r2SCAN+rVV10 gives Ga2TaN2 (space group P63/mmc, #194) a theoretical density of 8.00 g/cm^3, a signed distance to the hull of all other phases (positive above) of 354 meV per atom, a cohesive energy (E_coh) of 5.30 eV/atom and a density of states at the Fermi level of 0.26 per eV per atom.